Simulation summary

DFT (PBEsol) gives B2CeCo3 (P6/mmm, no. 191) a log10 of the Kondo temperature T<sub>K</sub> in K of 4.1, a probability of the Ce 4f⁰ configuration (Kondo model) of 48 % and an average mixing strength of the 4f states from the Fermi energy down to 3 eV below it of 294 meV.